DFT results

- TiNbC (titanium niobium carbide) in R3m: PBEsol+DMFT coefficient of the T-linear term in the electronic heat capacity 5.652 mJ/(mol K²)
- intermetallic La2Mg4IrPd in Amm2: r2SCAN distance to the convex hull 1 meV atom⁻¹, E_coh 3.76 eV/atom, total DOS at the Fermi energy 0.58 per eV per atom, unrenormalised electronic heat capacity coefficient 10.96 mJ/(mol K²), crystallographic density Dx 6.00 g/cm³, ΔHf (incl. SOC) -0.511 eV/atom
- C49 TiSi2 in Cmcm: PBEsol+DMFT coefficient of the T-linear term in the electronic heat capacity 1.806 mJ/(mol K²); vs experimental value: TiSi2 (face-centred orthorhombic, Fddd): Sommerfeld coefficient 3.36 mJ/(mol K²) (single crystal, low-temperature heat capacity)
- FeCu4La4BaO13 in P4/m: r2SCAN+U lattice vibrational entropy at 50 K 44 J/(mol K), lattice vibrational entropy at 100 K 156 J/(mol K), lattice vibrational entropy at 200 K 382 J/(mol K), lattice vibrational entropy at 298 K 561 J/(mol K), lattice vibrational entropy at 600 K 927 J/(mol K), lattice vibrational entropy at 1000 K 1210 J/(mol K)
- intermetallic CeCoGa in C2/m: r2SCAN distance to the convex hull 0.0 meV atom⁻¹, E_coh 4.37 eV/atom, total DOS at the Fermi energy 0.64 per eV per atom, unrenormalised electronic heat capacity coefficient 4.50 mJ/(mol K²), crystallographic density Dx 8.20 g/cm³
- Sc6GeTe3S2 in C2/m: r2SCAN distance to the convex hull 30 meV atom⁻¹, E_coh 4.94 eV/atom, total DOS at the Fermi energy 0.49 per eV per atom, unrenormalised electronic heat capacity coefficient 13.8 mJ/(mol K²), crystallographic density Dx 4.97 g/cm³, ΔHf (incl. SOC) -1.540 eV/atom